First-principles data

Calculations on LaYRh4Ge4 (space group P4/mmm) with DFT (r2SCAN) yield a states at the Fermi level of 0.50 per eV per atom. With r2SCAN+rVV10, we obtain for Cs2Ag2Cl5 (space group P4/mmm, #123) a states at the Fermi level of 0.17 per eV per atom.